Calculated properties

rev-vdW-DF2 predicts that orthorhombic Ge₂SeS (Pmc2₁, #26) has a cell volume V of 178.0 Å³ and a number of formula units Z of 2.

DFT-r2SCAN predicts that HeLa8N8 (F-43m) has a cell volume V (68 atoms) of 1216 Å³.